PBEsol+U run on molybdenum(VI) sulfide (space group Imma, no. 74) finished: volume of the unit cell (16 atoms) = 301.9 Å³
r2SCAN run on AlPd6Ba2Sb (space group R-3m, no. 166) finished: volume of the unit cell (hexagonal axes) = 703.4 Å³, number of formula units Z = 3, volume per atom = 23.45 Å³
MACE-MPA-0 (machine-learned potential) run on InAl2P3 (space group P3m1) finished: volume of the unit cell = 135.3 Å³, number of atoms in the cell = 6
r2SCAN run on Zn4Ag2Pd (space group P2/m, no. 10) finished: volume of the unit cell = 107.3 Å³, number of formula units Z = 1